C8H10MnN4O6 (P21/c); r²SCAN+rVV10; electron effective mass at 4° from the a axis: 2.5 m_e; m_e* at 4° from the ab-plane normal: 12 m_e; electron mass parallel to the b-axis: 25 m_e
C12H21CuN2Si (P-1); r²SCAN+rVV10; conduction-band effective mass at 5° from the c axis: 1.8 m_e; electron mass parallel to the b-axis: 4.0 m_e; m_e* (⊥ bc): 8.9 m_e
Gd2GeO5 (Pnma); DFT (r2SCAN); electron mass parallel to the b-axis: 0.47 m_e; m_e*[001]: 0.53 m_e; electron mass parallel to the a-axis: 0.60 m_e
K2AgAsCl6 (R-3); r²SCAN+rVV10; electron eff. mass (ab plane): 0.51 m_e; m_e*[001]: 0.46 m_e
La2Hf2O5Te2 (I4/mmm); r²SCAN+rVV10; electron eff. mass (ab plane): 0.36 m_e
ordered FeTe0.75S0.25 (P4mm); r²SCAN+rVV10; electron eff. mass (ab plane): 2.5 m_e; m_e*[001]: 6.6 m_e
Ca2Cr(PO4)2·2H2O (P-1); r²SCAN+U; conduction-band effective mass 8° off the bc-plane normal: 14 m_e; conduction-band effective mass at 9° from the c axis: 23 m_e
KFe2Se3 (Cmcm); DFT (r2SCAN); m_e*[001]: 3.9 m_e; electron mass parallel to the b-axis: 5.3 m_e; electron mass parallel to the a-axis: 5.6 m_e